Computed values

formula	space group	method	remark	result
Gd3GaO	Pm-3m	PBEsol+U	not the ground state	cell volume V (5 atoms) 105.2 Å³
K3TlU2Te6	C2/m	r²SCAN+rVV10	-	volume of the conventional unit cell (Z = 2) 893.8 Å³; volume per atom 37.24 Å³
YbB6	Pm-3m	r²SCAN	-	unit cell volume (7 atoms) 69.23 Å³; volume per atom 9.890 Å³
CaB2C2	P4/mbm	r²SCAN+rVV10	-	cell volume 105.7 Å³; number of atoms in the cell 10
6H-perovskite Ba3InRu2O9	-	r²SCAN	-	cell volume V (30 atoms) 423.3 Å³
BaMgCdPAs	Cmc2_1	r²SCAN	-	volume of the conventional unit cell 507.2 Å³; number of atoms in the cell 20
cation-ordered orthorhombic ZnTiN2	-	r²SCAN	-	volume of the unit cell 191.4 Å³; number of atoms in the cell 16
m-LaNbO4	-	r²SCAN0	-	unit-cell volume 330.2 Å³; number of atoms in the cell 24
CrF3	P63/mmc	GGA-PBE	-	conventional cell volume 251.7 Å³; number of atoms in the cell 16
Si5NbAl2C4	P3m1	PET-OMAD-S (machine-learned potential)	-	unit cell volume (12 atoms) 134.9 Å³
ZnHgSTe	Pmm2	r²SCAN	-	cell volume V 107.8 Å³; number of formula units Z 1
In3GaAs2Sb2	Pmm2	PET-MAD-S 1.6 (machine-learned potential)	-	cell volume V 240.5 Å³; number of formula units Z 1; volume per atom 30.06 Å³
RbIO3	Cmc2_1	r²SCAN	-	unit cell volume 374.4 Å³; number of atoms in the cell 20; volume per atom 18.72 Å³
LiCo4O8	F-43m	r²SCAN	-	volume of the unit cell (52 atoms) 495.0 Å³
ordered ZnS0.5Te0.5	P3m1	GGA-PBE	-	unit cell volume (4 atoms) 98.87 Å³
CaAuSi2	P6_3/mmc	SOGGA	-	unit cell volume (8 atoms) 156.1 Å³; volume per atom 19.52 Å³